DFT results

Within a learned potential (on structures that it relaxed and DFT didn't), NaInO2 (space group Fd-3m) (ion: Na, by: vacancy, directions: 1) is found to have a Na vacancy migration barrier along the lowest-energy path (machine-learning potential) of 0.67 eV.

Rb2PdI5 (space group C2/m) was studied in r2SCAN+rVV10, where its calculated band gap Eg equals 0.1 eV.

Within SevenNet-0+D3(BJ) (machine-learned potential), an ultrathin sheet of monoclinic BiSb3Te6 (space group #8) (2 monolayers) is found to have a cleavage energy Ecl of 0.4 J/m2.

Within r2SCAN+rVV10, monoclinic AlCu2BS4 (space group #7) is found to have a ρ_calc of 3.80 g/cm^3, a ΔE vs. competing phases of 13 meV/atom and a cohesive energy per atom of 4.53 eV per atom.